Calculated properties

[r2SCAN+U] SnMn₂ZnO₆ (space group R3), temperature: 300 K: phonon frequency below which 50% of the heat is carried = 61 cm-1, phonon frequency below which 90% of the heat is carried = 141 cm-1
[r2SCAN] PbCu2SiS4 (space group P3221): average Bader volume per Pb atom = 24.1 Å3, average Bader volume per Cu atom = 14.1 Å3, average Bader volume per Si atom = 5.9 Å3, average Bader volume per S atom = 25.5 Å3